DFT results

We ran DFT (r2SCAN) on Zr$_{3}$V$_{2}$Ga$_{3}$ (space group P6$_{3}$/mcm) and found that its states at the Fermi level per eV per atom of its element (Zr 4d) is 0.58, its states at the Fermi level per eV per atom of its element (V 3d) is 0.64, its states at the Fermi level per eV per atom of its element (Ga 4s) is 0.008 and its states at the Fermi level per eV per atom of its element (Ga 4p) is 0.28.

We ran DFT (r2SCAN) on Gd2Au5Al10Si2 (space group I4/mmm) and found that its electrons per atom (filled shells, Al 3p) is 2.2, its band centre from the Fermi level (filled shells, Al 3p) is -4.13 eV, its electrons per atom (filled shells, Si 3p) is 3.1 and its band centre from the Fermi level (filled shells, Si 3p) is -3.85 eV.

We ran r2SCAN+rVV10 on TiSi$_{2}$(010) (Cmcm)/orthorhombic Ba$_{2}$ZnBi$_{2}$(010) and found that its shortest distance across is 3.32 Å.

When Hf$_{2}$V$_{3}$Ga$_{4}$ (space group P2$_{1}$/c) is calculated with DFT (r2SCAN), the plasma frequency is 1.70 eV, the rms Fermi velocity is 2.54 ×10⁵ m/s, the resistivity times mean free path is 46.4 ×10⁻¹⁶ Ω m², the lowest plasma frequency is 1.42 eV, the highest plasma frequency is 1.94 eV and the resistivity times mean free path along best axis is 36.1 ×10⁻¹⁶ Ω m².

When La$_{2}$AlCr$_{2}$N$_{5}$ (space group Cmcm) is calculated with DFT (r2SCAN), the energy above competing phases is 169 meV/atom.

We ran Stillinger-Weber (force field) on Cd$_{3}$HgS$_{2}$Se$_{2}$ (space group R3m) (+3.38% shear strain between [0001] and [11-20]) (remark: without LO-TO splitting) and found that its top optical phonon is 364 cm-1.

When FeSe (space group P4/nmm) is calculated with DFT (r2SCAN), the calculated least direct gap is 0.73 eV.

When MgMnAs$_{2}$O$_{7}$ (space group P2$_{1}$/c) is calculated with r2SCAN+U, the field gradient Vzz (Mg) is 0.63 ×10²¹ V/m², the field gradient's asymmetry (Mg) is 0.97, the quadrupole coupling size (Mg) is 3.04 MHz, the highest NQR line (Mg) is 0.808 MHz, the field gradient Vzz (Mn) is 5.94 ×10²¹ V/m² and the field gradient's asymmetry (Mn) is 0.10.

When p-type carriers in RbOH·H$_{2}$O (space group Cmc2$_{1}$) is calculated with r2SCAN with spin–orbit coupling (remark: The holes are so heavy that they may hop rather than move in bands, which the calculation assumes), the Seebeck coefficient at 600 K (doping 1e+18 per cm³) is 908 μV/K, the Seebeck coefficient at 600 K (doping 1e+19 per cm³) is 710 μV/K, the Seebeck coefficient at 600 K (doping 1e+20 per cm³) is 511 μV/K and the Seebeck coefficient at 600 K (doping 1e+21 per cm³) is 312 μV/K.

We ran r2SCAN with spin–orbit coupling on conduction-band electrons in Rb$_{2}$KInF$_{6}$ (space group Fm$\bar{3}$m) and found that its Seebeck coefficient at 900 K (doping 1e+18 per cm³) is -561 μV/K, its Seebeck coefficient at 900 K (doping 1e+19 per cm³) is -364 μV/K and its Seebeck coefficient at 900 K (doping 1e+20 per cm³) is -178 μV/K.

We ran r2SCAN+rVV10 on Zn(C2NF3)2(AsF6)2 (space group P21/c) and found that its gap slope with pressure is -20.1 meV/GPa, its calculated gap slope with log volume is 0.30 eV, its calculated least direct gap slope with log volume is 0.33 eV and its hydrostatic bulk modulus is 15.1 GPa.

We ran DFT (r2SCAN) on KPuP$_{2}$S$_{7}$ (space group P2$_{1}$/c) and found that its electron mass (at 3° from the normal to the ab plane) is 37 m_e.

When KPu$_{2}$S$_{6}$ (space group Immm) is calculated with DFT (r2SCAN), the net moment is 1.00 μB/atom.

We ran DFT (r2SCAN) on Sr$_{2}$CdRhO$_{6}$ (space group P2$_{1}$/c) and found that its energy above hull is 4 meV/atom, its cohesive energy is 4.53 eV/atom and its density is 6.01 g/cm³.

When Ti$_{6}$Nb$_{3}$Ni$_{2}$Pd (space group Cmmm) is calculated with MACE-MPA-0 (machine-learned potential), the volume is 16.0 Å³/atom.

We ran DFT (r2SCAN) on Cs$_{2}$Li$_{2}$As (space group I4/mmm) and found that its contrast of the reflectance between polarisations at 633 nm is 4 points.

When Sr-site La in Ba$_{3}$SrO$_{4}$ (space group Cmmm) is calculated with hybrid DFT (HSE06) (remark: further charges may be stable), the transition level above valence band (+1/0) is 3.40 eV and the transition level below conduction band (+1/0) is 0.00 eV.

We ran r2SCAN with HSE06 band edges on largely disordered TaTl on amorphous HfO2 with 7 O/nm² between them (remark: a learned potential made the glass; doubtful) and found that its hole barrier is 3.614 eV.

When HfMo$_{2}$NbN$_{4}$ (space group Pmm2) is calculated with PET-OMat-S (machine-learned potential), the energy of formation is -0.85 eV/atom.

We ran DFT (r2SCAN) on YScO$_{2}$(O$_{2}$) (space group Cm) and found that its density is 4.67 g/cm³, its energy above competing phases is 77 meV/atom and its cohesive energy is 6.39 eV/atom.

We ran DFT (r2SCAN) on Ta3Ni2Pt3 (space group Immm) and found that its nearest neighbours (Ta–Ni) is 2.59 Å, its nearest neighbours (Ni–Pt) is 2.67 Å and its nearest neighbours (Ta–Pt) is 2.79 Å.

We ran hybrid DFT (HSE06) on La$_{3}$AgO$_{6}$ (space group P2/m) and found that its calculated band gap is 2.47 eV.

We ran DFT (r2SCAN) on Ni$_{12}$Sn$_{3}$Si (space group P4/mmm) and found that its resistivity times mean free path along worst axis is 67.9 ×10⁻¹⁶ Ω m² and its spin polarisation of current is 19 %.

When the 2p core orbital of nickel in Ni$_{4}$GeSi$_{3}$ (space group P2$_{1}$/m) (reference: NiAl, in space group 221) is calculated with DFT (r2SCAN), the binding energy from the Fermi level is 853.47 eV, the binding energy shift is 0.67 eV, the initial state part of the shift is 0.65 eV and the screening part of the shift is 0.03 eV.

We ran hybrid DFT (HSE06) on Se-site I in PdSe (space group P4$_{2}$/mbc) (site 16i at 0.11 0.82 0.22) (remark: further charges may be stable) and found that its transition level above valence band (+1/0) is 0.91 eV and its transition level below conduction band (+1/0) is 0.01 eV.

We ran DFT (r2SCAN) on Mg$_{2}$HgZnSe$_{4}$ (space group P$\bar{4}$m2) (remark: doubtful: two programs disagree under PBEsol) and found that its mean lattice thermal conductivity at 300 K is 2.102 W/(m K), its lattice thermal conductivity across the c axis at 300 K is 2.748 W/(m K) and its mean lattice thermal conductivity at 300 K with a single isotope of each element is 2.173 W/(m K).

We ran DFT (r2SCAN) on Mg-site Bi in MgZnSn$_{2}$As$_{4}$ (space group I$\bar{4}$) (1 in 5) and found that its substitution energy is 3.06 eV.

We ran DFT (r2SCAN) on the 3d core orbital of strontium in SrNb$_{4}$O$_{6}$ (space group P4/mmm) (reference: strontium, in space group 225) and found that its binding energy from the Fermi level is 135.09 eV, its binding energy shift is 0.89 eV, its initial state part of the shift is -0.25 eV and its screening part of the shift is 1.14 eV.

When Tl$_{2}$NpGeS$_{4}$ (space group P2/m) is calculated with r2SCAN+rVV10, the mean Bader charge (Tl) is 0.59 e, the mean Bader charge (Np) is 1.99 e, the mean Bader charge (Ge) is 0.92 e and the mean Bader charge (S) is -1.02 e.

When Y$_{2}$GeMoO$_{8}$ (space group I$\bar{4}$) is calculated with LC-ωPBE, the volume is 11.8 Å³/atom.

We ran DFT (r2SCAN) on Nd$_{2}$SiO$_{4}$Se (space group Pbcm) (at 600 K) and found that its lattice thermal conductivity is 1.5 W/(m K), its isotopically pure lattice thermal conductivity is 1.5 W/(m K), its lattice thermal conductivity in 100 nm grains is 1.3 W/(m K), its lattice thermal diffusivity is 0.59 mm²/s, its isochoric heat capacity is 2.46 MJ/(m³ K) and its heat capacity weighted anharmonic linewidth percent of frequency is 3.4.

When Ca$_{3}$AlAs$_{3}$ (space group Cmce) is calculated with r2SCAN+rVV10, the energy of formation is -1.25 eV/atom.